Calculated properties

Y-Ru-Ga compound Y$_2$RuGa (P4/mmm, no. 123)
functional: r²SCAN
interband ε$_2$ at 0.5 eV: 31
interband ε$_2$ at 0.75 eV: 51
interband ε$_2$ at 1 eV: 34
interband ε$_2$ at 1.25 eV: 19
interband ε$_2$ at 1.5 eV: 15
interband ε$_2$ at 2 eV: 16

C$_8$H$_8$O$_2$S$_2$ (P$\bar{1}$, no. 2)
functional: r2SCAN+rVV10
C–H nearest-neighbor distance: 1.08 Å
C–O nearest-neighbor distance: 1.23 Å
shortest C–C bond length: 1.36 Å
C–S nearest-neighbor distance: 1.72 Å